formula	space group	system	method	work of adhesion to Ag(111) by r2SCAN [J/m²]	wetting ratio with Ag(111) by r2SCAN	energy of the interface with Ag(111) by r2SCAN [J/m²]
dicalcium nitride hydride (Ca2NH)	#227	partner: Ag(111)	DFT-r2SCAN	0.78	0.43	0.80